Calculated properties

| compound | symmetry | system | method | remark | result |
|---|---|---|---|---|---|
| RbNa₃Li₁₂Si₄O₁₆ | I4/m | at 600 kelvin | DFT-r2SCAN | - | intragrain lattice thermal conductivity along a for a grain size of 100 nm 1.5 W/(m·K); phonon thermal conductivity in the b direction inside one 100 nm grain 1.5 W/(m·K); intragrain lattice thermal conductivity along c for a grain size of 100 nm 1.8 W/(m·K) |
| thorium oxytelluride | P4/nmm | temperature: 600, bands: hse06, carriers: holes, doping: 19 | AMSET without the carriers' screening of phonons (r²SCAN's bands fitted to HSE06's, with spin-orbit coupling) | - | hole mobility at 600 K (AMSET) 40 cm² V⁻¹ s⁻¹; hole mobility μ_h at 600 K along the second-highest-mobility axis (AMSET) 52 cm² V⁻¹ s⁻¹; relative contribution of polar optical phonons to hole scattering in the pure crystal at 600 K 99 %; Fröhlich scattering rate for holes in the pristine material at 600 K 130.2 per ps; hole drift mobility μ computed using AMSET at a carrier density of 10¹⁹ cm⁻³ and 600 K 35 cm² V⁻¹ s⁻¹; p-type conductivity at p = 10¹⁹ cm⁻³ and 600 K (AMSET) 56 S/cm |
| Mg-Co-In compound MgCoIn₅ | P4/mmm | - | DFT-r2SCAN | - | magnetic moment per atom 0.00 μ_B/atom |
| TiSn₈GeO₂₀ | Cmm2 | - | DFT-HSE06 | - | mean atomic volume 11.6 Å3/atom |
| Pb₃MgSe₂Te₂ | R3m | - | DFT-HSE06 | - | lowest zone-centre optic mode frequency (negative when imaginary) 36.05 cm^-1 |
| La₂B₈O₁₅ | P2/c | - | DFT-r2SCAN | - | electron density-of-states effective mass 45 m₀; effective density of states in the conduction band at 300 K 7.5e+21 per cm³; energy separation between the two lowest conduction bands 0.00 eV; m_h* 4.1 m₀; hole DOS effective mass 7.0 m₀; effective DOS N_v (T = 300 K) 4.6e+20 per cm³ |
| CaY₂Si₂S₈ | Cc | at 300 kelvin | DFT-r2SCAN | - | lattice thermal conductivity κ_L 0.61 W/(m·K); lattice contribution to thermal conductivity in the isotopically pure limit 0.61 W/(m·K); κ_ph with boundary scattering for 100 nm grains 0.57 W/(m·K); lattice thermal diffusivity (D_lat) 0.38 mm²/s; heat capacity at constant volume (C_v) 1.61 MJ/(m³ K); heat-capacity-weighted anharmonic linewidth-to-frequency ratio in percent 5.3 |
| Sr2SnSe5 | P21212 | - | DFT-r2SCAN | - | formation enthalpy -1.37 eV atom⁻¹ |
| lithium bismuth sulfide (Li₃Bi₇S₁₂) | C2/m | - | DFT-r2SCAN | - | energy above hull (E_hull) 1 meV/atom; cohesive energy 3.21 eV atom⁻¹; mass per unit volume 5.90 g/cm3; E_form (SOC) -0.556 eV atom⁻¹ |
| chalcopyrite zinc tin antimonide | - | - | r²SCAN + SOC | The undoped crystal's own electrons and holes change the coefficient by 10 μV/K or more up to 10¹⁸ per cm³ at 300 K, up to 10¹⁹ at 600 K and up to 10²⁰ at 900 K, and the second set's often at heavier doping and lower temperature too. Those values, of which some even have their sign reversed, hang on the gap, and on giving electrons and holes the same relaxation time. r2SCAN usually makes a gap too narrow | Seebeck coefficient at zero doping and T = 300 K -112 μV/K; Seebeck coefficient at zero doping and T = 600 K -121 μV/K; Seebeck coefficient at zero doping and T = 900 K -108 μV/K |
| ordered Sn₀.₂₅Si₀.₃₇₅Ge₀.₃₇₅ | Pm | - | DFT-HSE06 | - | mean atomic volume 24.4 Å3/atom |
| tantalum niobium carbide (TaNb₄C₄) | I4/m | - | Eliashberg theory (on r²SCAN's linear response, with PBEsol's spin-orbit correction) | - | electronic heat capacity coefficient calculated with r2SCAN, after any correction for spin-orbit interaction 11.87 mJ/(mol K²); anisotropic Eliashberg Tc with the r2SCAN functional (incl. SOC correction, if any) 5.4 K; electron-phonon coupling constant λ 0.60; isotropic Eliashberg T_c 4.6 K; r2SCAN Fermi-surface spread of the superconducting gap Δ_k, including any spin-orbit correction 57 %; clean-limit London penetration depth (r2SCAN, with any spin-orbit correction) 63 nm |
| ordered Pt₃Ga₀.₅Al₀.₅ | P4/mmm | - | DFT-r2SCAN | - | unscreened Drude plasma frequency ħω_p 4.41 eV; lowest unscreened intraband plasma energy over electric-field directions 4.33 eV; lowest plasmon excitation energy 21.57 eV; solar absorptivity of the opaque material 41 %; VLT (10 nm film) 11 %; width of the energy range where the principal components of Re ε differ in sign 0.00 eV |
| alpha-silicon nitride | P31c | Mg incorporated on the Si sublattice (MgSi), Wyckoff site 6c, atomic coordinates 0.09, 0.83, 0.29 | r²SCAN with HSE06 band edges | further charges may be stable | (-/2-) thermodynamic transition level above the valence band edge 1.91 eV; (-/2-) thermodynamic transition level below the conduction band edge 4.23 eV |
| rubidium potassium zinc oxide (Rb₂K₄Zn₂O₅) | C2/m | - | DFT-r2SCAN | - | hole effective mass along [10−1] 2.8 m₀; hole effective mass along [010] 44 m₀ |
| yttrium magnesium manganese carbide (Y₂MgMnC) | P4/mmm | - | DFT-r2SCAN | - | Y 4d partial density of states at the Fermi level per eV per Y atom 0.55; Mn 3d partial density of states at the Fermi level per eV per Mn atom 0.34; C 2p partial density of states at the Fermi level per eV per C atom 0.12 |